First-principles data

PBE+D3 run on rhodium silicide (space group P21/c) finished: cell volume = 103.3 Å³, number of atoms in the cell = 8
r²SCAN+U run on PbFe2O4 (space group Ama2) finished: cell volume (28 atoms) = 439.3 Å³
MEAM (force field) run on NiCu3 (space group R-3m) finished: cell volume (hexagonal axes) = 138.8 Å³, number of formula units Z = 3
PBE run on LiWN2 (space group P63/mmc) finished: cell volume (8 atoms) = 79.76 Å³, volume per atom = 9.970 Å³
r2SCAN run on SrPt3Sn2 (space group P6/mmm) finished: cell volume = 127.7 Å³, number of atoms in the cell = 6
SevenNet-l3i5 (machine-learned potential) run on Co2Pt2CuRu2 (space group Pm) finished: cell volume = 189.2 Å³, number of atoms in the cell = 14
r2SCAN run on Nd2Zn5Pb (space group Cmcm) finished: cell volume = 669.4 Å³, number of formula units Z = 4
r2SCAN run on Pb15Zr16TiO48 (space group P1) finished: cell volume (Z = 1) = 1158 Å³
r2SCAN run on PtCu4Au (space group Pmmm) finished: cell volume (6 atoms) = 79.32 Å³, volume per atom = 13.22 Å³
rev-vdW-DF2 run on LaRu2SiAs (space group I4mm) finished: cell volume = 183.2 Å³, number of formula units Z = 2, volume per atom = 18.32 Å³
CHGNet 0.3.0 (machine-learned potential) run on ordered W0.5Mo0.5O3 (space group P4212) (remark: doubtful) finished: cell volume = 232.4 Å³, number of atoms in the cell = 16, volume per atom = 14.53 Å³
PBE run on Pb3Nb2O8 (space group C2) finished: cell volume (26 atoms) = 448.9 Å³
r2SCAN run on NaAcPb2SeS3 (space group Immm) finished: cell volume = 443.0 Å³, number of atoms in the cell = 16
PET-OMAD-S (machine-learned potential) run on nickel monoboride (space group Cmcm) finished: cell volume (8 atoms) = 62.82 Å³
PBEsol run on InGa2N2As (space group Imm2) finished: cell volume = 187.1 Å³, number of formula units Z = 2, volume per atom = 15.59 Å³
r²SCAN+rVV10 run on BaGdTh2As4 (space group R-3m) finished: cell volume (hexagonal axes, 24 atoms) = 687.4 Å³, volume per atom = 28.64 Å³
SevenNet-l3i5 (machine-learned potential) run on copper(I) phosphide (space group Pm-3m) finished: cell volume = 82.66 Å³, number of atoms in the cell = 4
r2SCAN run on L12 NbZn3 (space group Pm-3m) finished: cell volume = 59.39 Å³, number of atoms in the cell = 4
PBEsol run on LiAgAl2Te4 (space group I-42m) finished: cell volume = 470.1 Å³, number of formula units Z = 2
LDA run on LiFeSTe (space group P3m1) finished: cell volume = 74.51 Å³, number of formula units Z = 1, volume per atom = 18.63 Å³
WC run on ordered Ta0.5Nb0.5N (space group Cm) finished: cell volume = 171.8 Å³, number of atoms in the cell = 16, volume per atom = 10.74 Å³
r²SCAN+D3(BJ) run on LaInS3 (space group Cmc21) finished: cell volume = 563.7 Å³, number of atoms in the cell = 20, volume per atom = 28.18 Å³
r2SCAN run on MoRh6Zn (space group P4/mmm) finished: cell volume = 110.9 Å³, number of atoms in the cell = 8, volume per atom = 13.86 Å³
LDA run on CdInPS (space group R3m) finished: cell volume (hexagonal axes, 12 atoms) = 295.5 Å³, volume per atom = 24.63 Å³
SevenNet-l3i5 (machine-learned potential) run on corundum-type titanium(III) oxide (space group R-3c) finished: cell volume (hexagonal axes) = 316.6 Å³, number of atoms in the cell = 30
r2SCAN run on Y2NiRhAs2 (space group Pmc21) finished: cell volume = 216.5 Å³, number of atoms in the cell = 12, volume per atom = 18.04 Å³
r2SCAN run on Sc4In (space group I4/m) finished: cell volume = 236.7 Å³, number of atoms in the cell = 10
HISS run on KMgCdInSe2S2 (space group C2) finished: cell volume = 450.2 Å³, number of atoms in the cell = 16
MACE-MPA-0 (machine-learned potential) run on BaAl2PbO6 (space group P4/mmm) finished: cell volume = 118.4 Å³, number of formula units Z = 1
PET-MAD-S 1.6 (machine-learned potential) run on Zr5Al2C3 (space group R-3m) finished: cell volume (hexagonal axes) = 497.3 Å³, number of formula units Z = 3
r2SCAN run on costibite CoSbS (space group Pmn21) finished: cell volume (Z = 2) = 102.1 Å³
PET-OMAD-S+D3(BJ) (machine-learned potential) run on 1T-SnSe2 (space group P-3m1) (remark: doubtful: it relaxed to a cell whose proportions differ from the given one's by over 8%) finished: cell volume = 70.03 Å³, number of formula units Z = 1, volume per atom = 23.34 Å³